Simulation summary

compound, method, vibrational entropy (50 K) [J/(mol K)], vibrational entropy (100 K) [J/(mol K)], vibrational entropy (200 K) [J/(mol K)], vibrational entropy (298 K) [J/(mol K)], vibrational entropy (600 K) [J/(mol K)], vibrational entropy (1000 K) [J/(mol K)]
pyrochlore Mn2In2O7, r2SCAN+U, 12, 47, 126, 199, 362, 494